First-principles data

Formula; Space group; System; Method; Remark; Result
cubic TiRu(110)/monoclinic ScNbO4(110) interface; -; -; r2SCAN+rVV10; this method failed a lab check: work of separation; work of interfacial separation 1.99 J/m²
ClCuLaO7Ta2; #123; -; r²SCAN; -; electron effective mass m* 3.30 m0
AgO7S2; #2; -; r²SCAN; -; bulk elastic modulus 31 GPa
a-CoFeNb (atomic ratio Co:Fe:Nb = 59:30:11); -; -; r²SCAN; a learned potential made the glass; ρ 8.53 g/cm³
BaN2Zr; #129; pressure: 8 GPa; r²SCAN; -; "lowest zone-centre optic mode frequency (negative when imaginary) 86.68 1/cm; ⟨ε∞⟩ 6.970; long-wavelength index of refraction (isotropic average) 2.640"
K3NaMg2Sn2; Pm; -; HSE; -; calculated energy band gap 0.31 eV
As2CaNi4Sb; #123; -; r²SCAN; -; ρλ along the worst axis 17.9 ×10⁻¹⁶ Ω m²
Ba5Ir2O9; P321; -; r²SCAN; -; "F_vib(50 K) 49 meV atom⁻¹; F_vib(100 K) 46 meV atom⁻¹; F_vib(200 K) 31 meV atom⁻¹; F_vib(298 K) 8 meV atom⁻¹; F_vib(600 K) -104 meV atom⁻¹; F_vib(1000 K) -310 meV atom⁻¹"
AuHfRh; #107; -; r²SCAN; -; "Re εr at 633 nm wavelength 11; optical dielectric constant (imaginary part, 633 nm) 11"
C2H10CdCl4N2; #14; (010) slab, outermost layer HCl, subsurface H, from the bulk band edges; HSE; -; surface IP 7.54 eV
Ba3Mg2; #123; -; r²SCAN; -; "ρλ along the worst axis 63.2 ×10⁻¹⁶ Ω m²; current spin polarisation P -11 %"
AgInSSe; #9; V_Se center, Δμ at the growth limit of lowest defect ΔHf; r2SCAN+rVV10 with HSE06 band edges; -; "E_form at the VBM (q = +2) 1.27 eV; E_form at the VBM (q = 0) 1.72 eV; E_form at the VBM (q = -1) 3.06 eV; E_form at the VBM (q = -2) 4.76 eV"
zinc-blende GeSn; -; -; r2SCAN+D3(BJ); -; density of states within about 0.2 eV of the Fermi energy 0.014 states/eV per atom
AsMn2O7P; #8; -; r2SCAN+U; -; V/N 12.1 Å3/atom
Al5La2Pd4; #69; -; r²SCAN; -; "L* value 76; CIE a* 0.00; CIELAB yellow-blue coordinate b* 5; C* (CIELAB color) 5"
F-43m CdS(110) on P4mm BaTiO3(110), fit 2; -; -; r2SCAN+rVV10 with HSE06 band edges; -; "ΔEv (film relative to the substrate) 1.28 eV; ΔEc (film relative to the substrate) 0.103 eV"